DFT results

| Formula | System | Theory | Remark | Result |
|---|---|---|---|---|
| TaRu/AlP (001) metal-semiconductor junction | - | r²SCAN with HSE06 band edges | this method failed its lab check | electron barrier 1.09 eV; hole barrier 1.17 eV |
| Cr(110) on InTaO4(−111) (wolframite structure) | - | r²SCAN+rVV10 with HSE06 band edges | - | electron barrier 1.41 eV |
| Mo (100) [Im-3m] on a LiF (100) [Fm-3m] substrate | - | r²SCAN+rVV10 with HSE06 band edges | this method failed a lab check: a barrier's change between two metals on one substrate | electron barrier 4.54 eV; hole barrier 7.31 eV |
| K(110) on Si-ended La2SiO5(010) (X1 oxyorthosilicate structure) | - | r²SCAN+rVV10 with HSE06 band edges | - | electron barrier 0.89 eV |
| Ta (110) [Im-3m] on a CdS (110) [F-43m] substrate | - | r²SCAN+rVV10 with HSE06 band edges | this method failed a lab check: a barrier's change between two metals on one substrate | electron barrier -0.19 eV; hole barrier 2.30 eV |
| ScNi/SiGe (001) metal-semiconductor junction | - | r²SCAN with HSE06 band edges | this method failed its lab check | electron barrier 0.22 eV; hole barrier 0.82 eV |
| Ti5Si3(0001) contact on Si0.5Ge0.5(111) with B at the Ge or Si site of the interface | 1.88×10¹⁴ per cm² | r2SCAN | another sort of site lies lower; an idealized interface; this method failed its lab check | electron barrier 0.43 eV; hole barrier 0.17 eV |
| Sr/GaAs (110) metal-semiconductor junction | - | r²SCAN with HSE06 band edges | this method failed a lab check: a barrier's change between two contacts on one III–V crystal; this method failed a lab check: a barrier's change between two nitrides or other such compounds on Si or Ge | electron barrier 0.44 eV; hole barrier 0.79 eV |
| TaTe2 (20-1) [C2/m] on a LaNbO4 (22-1) [C2/c] substrate | - | r²SCAN+rVV10 with HSE06 band edges | this method failed a lab check: a barrier's change between two metals on one substrate | electron barrier 2.54 eV; hole barrier 2.72 eV |
| Hf5Te4 (100) [I4/m] on a LaAlO3 (110) [Pm-3m] substrate | - | r²SCAN+rVV10 with HSE06 band edges | this method failed a lab check: a barrier's change between two metals on one substrate | electron barrier 0.02 eV; hole barrier 4.84 eV |
| Ni3P (110) [I-4] on a K3AuO (110) [Pm-3m] substrate | - | r²SCAN+rVV10 with HSE06 band edges | this method failed a lab check: a barrier's change between two metals on one substrate | electron barrier 0.88 eV; hole barrier 0.53 eV |
| Tm/AlGaSb2 (110) metal-semiconductor junction | - | r²SCAN with HSE06 band edges | this method failed a lab check: a barrier's change between two contacts on one III–V crystal; this method failed a lab check: a barrier's change between two nitrides or other such compounds on Si or Ge; 4f levels left out | electron barrier 0.19 eV; hole barrier 0.66 eV |
| ScB2/CdZnTe2 (001) metal-semiconductor junction | - | r²SCAN with HSE06 band edges | this method failed its lab check | electron barrier 0.84 eV; hole barrier 0.63 eV |
| P63/mmc Ti(10-10) on R-3c InBO3(10-14) | - | r²SCAN+rVV10 with HSE06 band edges | this method failed a lab check: a barrier's change between two metals on one substrate | electron barrier 0.841 eV; hole barrier 3.92 eV |
| single-layer α-In2Se3 (octahedral In down) contacted by Re (0001) | - | r²SCAN+rVV10 with HSE06 band edges | the sheet didn't stay whole; this method failed a lab check: a barrier's change between two contacts, against spectra | electron barrier -0.089 eV; hole barrier 1.627 eV |
| MgPd (110) [Pm-3m] on a SrSiO3 (11-1) [C2/c] substrate | - | r²SCAN+rVV10 with HSE06 band edges | this method failed a lab check: a barrier's change between two metals on one substrate | electron barrier 1.58 eV; hole barrier 4.87 eV |